Simulation summary

| Crystal | Space group | System | Theory | Remark | Result |
|---|---|---|---|---|---|
| SrPt5As2 | Immm | - | r²SCAN | - | average QTAIM charge of Sr 1.46 e; average QTAIM charge of Pt -0.38 e; average QTAIM charge of As 0.23 e |
| Ga$_6$Ir$_5$Rh | Cmmm | - | r²SCAN | - | average interband ε₂ between 800 and 2500 nm 24 |
| AgHf/amorphous ZrO$_2$ gate stack | - | - | r²SCAN with HSE06 band edges | a learned potential made the glass; doubtful | hole injection barrier 4.211 eV |
| MoHfGe | Pnma | - | r²SCAN | - | lowest optical phonon frequency at Γ (imaginary shown as negative) 85.34 cm^-1 |
| Si$_2$CN$_4$ | Aea2 | silicon vacancy (VSi), in equilibrium with the host's decomposition products | r²SCAN with HSE06 band edges | - | defect formation energy of the +2 charge state for E$_F$ at the valence band edge 3.45 eV; defect formation energy of the +1 charge state for E$_F$ at the valence band edge 4.66 eV; defect formation energy of the 0 charge state for E$_F$ at the valence band edge 6.62 eV; defect formation energy of the -1 charge state for E$_F$ at the valence band edge 9.54 eV; defect formation energy of the -2 charge state for E$_F$ at the valence band edge 11.99 eV; defect formation energy of the -3 charge state for E$_F$ at the valence band edge 15.51 eV |
| Sr2Pd15Bi2 | R-3m | - | r²SCAN | - | ρλ along the worst axis 24.1 ×10⁻¹⁶ Ω m² |
| ZnSiAs0.5P1.5 | I-42d | random alloy | HSE06 | - | conduction band edge near k = (0.07, 0, 1) relative to the VBM 2.07 eV |
| ZrCa$_2$O$_4$ | Pbam | fluorine atom occupying an oxygen lattice site (FO), Wyckoff position 4h (0.14, 0.81, 0.5) | r²SCAN with HSE06 band edges | further charges may be stable | (+/0) CTL above the VBM 4.83 eV; (+/0) CTL below the CBM 0.63 eV |
| Nd$_2$Li$_2$Ge$_3$ | Cmcm | - | r²SCAN | - | first-neighbor distance r(Ge–Ge) 2.49 angstrom; first-neighbor distance r(Li–Ge) 2.58 angstrom; first-neighbor distance r(Li–Nd) 3.12 angstrom; first-neighbor distance r(Nd–Ge) 3.13 angstrom |
| KNaPt(CN)$_4$·3H$_2$O | Cc | - | r²SCAN+rVV10 | - | first-neighbor distance r(O–H) 0.97 angstrom; first-neighbor distance r(C–N) 1.16 angstrom; first-neighbor distance r(Pt–C) 1.98 angstrom; first-neighbor distance r(Na–O) 2.35 angstrom; first-neighbor distance r(K–O) 2.75 angstrom |
| MgAg$_2$SiTe$_4$ | I$\bar{4}$2m | fluorine atom occupying a tellurium lattice site (FTe) | r²SCAN+rVV10 with HSE06 band edges | - | (+/−) CTL above the VBM 0.63 eV; (+/−) CTL below the CBM 0.79 eV |
| amorphous Zn60Sn40 oxide | - | - | r²SCAN+rVV10 | a learned potential made the glass; this method failed its lab check; its conductivities tend to be low | κ$_{AF}$ at 600 K 0.934 W m⁻¹ K⁻¹ |